First-principles data

| crystal | space group | system | method | result |
|---|---|---|---|---|
| h-BN | No. 194 | +1.5% [1-100] uniaxial strain | GFN1-xTB (tight binding) | electron effective mass 0.72 electron masses |
| cubic Nb3TiC4 | No. 221 | - | r2SCAN | bulk modulus 302 GPa |
| orthorhombic BiSr2TlS4 | No. 65 | - | r2SCAN+rVV10 | electron effective mass 0.20 electron masses |
| 1T-TiSe2 | - | atomically thin sheet, number of layers: 2 | PBE+D3(BJ) | cleavage energy 0.59 J/m² |